Computed values

Cs₂BaPuO₆ (Fm3̄m) by DFT-r2SCAN → energy above hull 55 meV/atom, cohesive energy 4.68 eV/atom, density 6.26 g/cm³, formation energy with spin-orbit coupling -2.386 eV/atom
Imma Zn2SnO4(100) [spinel (110)] on Imma SiB3(010) by r2SCAN+rVV10 → work of separation 3.40 J/m², shortest distance across 1.49 Å, interface dipole -1.08 eV
Ba₂Cr₂OSe₂F₂ (I4/mmm) by DFT-r2SCAN (remark: not the ground state) → density 5.606 g/cm³, mean distance to the nearest neighbour 2.487 Å, lattice constant a 4.224 Å, lattice constant c 19.61 Å, mean distance from the Cr site to its 2 nearest neighbours 2.112 Å
ZnGa2S4 (P-42m) by r2SCAN+rVV10 → bulk modulus 61 GPa
KTlSn₂Cl₆ (C2/c) by r2SCAN+rVV10 → field gradient Vzz (Sn) -9.81 ×10²¹ V/m², field gradient's asymmetry (Sn) 0.66
Ga₄AsP₃ (P4̄3m), (100)-oriented surface, a half layer of Ga termination above AsP, from the bulk band edges by DFT-HSE06 → surface ionization energy 5.1 eV
HfSnSe₄ (P2/m) by r2SCAN+rVV10 → calculated band gap with spin-orbit coupling 0.00 eV
MoNbSeTe₃ (P3m1) by optB86b-vdW → net moment 0.1 μB per atom
KAsBr₄ (C2/c) by r2SCAN+rVV10 → electron density of states mass 2.5 m_e, effective density of conduction states at 300 K 9.7e+19 per cm³, distance to the next conduction band 0.09 eV, hole mass 2.0 m_e, hole density of states mass 2.9 m_e, effective density of valence states at 300 K 1.2e+20 per cm³
CsFe₂As₂ (I4/mmm) by DFT-r2SCAN → energy above hull 0.0 meV/atom, cohesive energy 3.56 eV/atom, density 5.39 g/cm³
CuPtSb (F4̄3m), (110)-oriented surface, film 10.7 angstroms in thickness by HSEsol → work function 4.9 eV
Be₈CoIrAl₂ (P4̄m2), -1% [100] uniaxial strain by TASK → calculated band gap 0.5 eV
Sc₅TaIr₆ (Immm) by DFT-r2SCAN → interband ε2 (3 eV) 13, interband ε2 (5 eV) 16
BaCa2Au2 (Cmc21), Sr substituting for Ba, 1 in 6 by r2SCAN+SOC → density of states within about 0.4 eV of the Fermi level 0.638 states/eV per atom
CaAg₄P₂ (R3̄m) by DFT-PBEsol → energy of formation -0.3 eV per atom
Ba₅Al₅Pb (P6̄m2) by G0W0 from r2SCAN → narrowing of the bands at the Fermi level by G0W0 from r2SCAN 0.00 %, occupied bandwidth by G0W0 from r2SCAN 5.99 eV, quasiparticle weight Z at the Fermi level by G0W0 from r2SCAN 0.688